Calculated properties

Formula & Symmetry & Theory & Unit-cell volume (8 atoms) [Å³] \\
\hline
PtRuGeSi & Pm & PET-OMat-S (machine-learned potential) & 121.1 \\